Simulation summary

## AlGe8Sb in No. 160
r²SCAN+rVV10 results
bulk modulus B: 67 GPa

## Sc6MnZn5 in Immm
r2SCAN results
bulk modulus B: 77 GPa

## Fe18Al20Ge in P2/m
r2SCAN results
bulk modulus B: 109 GPa

## YMoSi in Pnma
r2SCAN results
bulk modulus B: 123 GPa